InAlSb2 (space group P-4m2) was studied in DFT (r2SCAN), where its r2SCAN electronic dielectric constant equals 11.98. ordered Sr0.5Ca0.5O2 (space group C2/m) was studied in DFT (r2SCAN), where its r2SCAN electronic dielectric constant equals 3.17. Within DFT (r2SCAN), Cu2SiTe3 (space group Cc) is found to have a r2SCAN electronic dielectric constant of 14.43. AsSe2 (space group C2) was studied in DFT (r2SCAN), where its r2SCAN electronic dielectric constant equals 10.09. Ca3MoO6 (space group P21/c) was studied in DFT (r2SCAN), where its r2SCAN electronic dielectric constant equals 4.40. Within DFT (r2SCAN), Zn3Al2Te6 (space group R3) is found to have a r2SCAN electronic dielectric constant of 7.29.